DFT results

Task: estimate the PBEsol result for Ir6NbBaSi4 in P6/mmm, No. 191.
Answer: unit cell volume (Z = 1) 194.3 Å³